a-Al2O3 with a crystalline Pd metal gate, with 7 interfacial O atoms per nm² by r2SCAN (remark: a learned potential made the glass) -> work function of the separated electrode 5.989 eV, unrelaxed Wad 1.751 J/m²
a-ZrO2 with a Tc3Ir metal gate by r2SCAN (remark: a learned potential made the glass) -> work function of the separated electrode 4.401 eV, unrelaxed Wad 2.617 J/m²
a-ZrO2 with a crystalline NbRu metal gate by r2SCAN (remark: a learned potential made the glass) -> work function of the separated electrode 4.074 eV, unrelaxed Wad 3.542 J/m²
crystalline RuTa on amorphous HfO2 with 4.5 O/nm² between them by r2SCAN (remark: a learned potential made the glass) -> work function of the separated electrode 5.144 eV, unrelaxed Wad 3.083 J/m²
Cd3Pb on amorphous Al2O3 by r2SCAN (remark: a learned potential made the glass) -> work function of the separated electrode 3.910 eV, unrelaxed Wad 0.392 J/m²
crystalline Ni3Ir on amorphous HfSiO4 by r2SCAN (remark: a learned potential made the glass) -> work function of the separated electrode 5.031 eV, unrelaxed Wad 1.076 J/m²
a-ZrO2 with a crystalline Ru3Zr metal gate, with 2 interfacial O atoms per nm² by r2SCAN (remark: a learned potential made the glass) -> work function of the separated electrode 4.457 eV, unrelaxed Wad 3.855 J/m²
crystalline PdRe on amorphous ZrO2 with 2 O/nm² between them by r2SCAN (remark: a learned potential made the glass) -> work function of the separated electrode 5.584 eV, unrelaxed Wad 2.654 J/m²
a-Al2O3 with a crystalline Al3V metal gate, with 7 interfacial O atoms per nm² by r2SCAN (remark: a learned potential made the glass) -> work function of the separated electrode 4.338 eV, unrelaxed Wad 2.117 J/m²
Hf3Co on amorphous HfO2 by r2SCAN (remark: a learned potential made the glass) -> work function of the separated electrode 3.529 eV, unrelaxed Wad 3.796 J/m²